According to r2SCAN, In2BiSe in #74 (remark: doubtful) has an energy relative to the C2/m ordering of 26.34 meV/atom.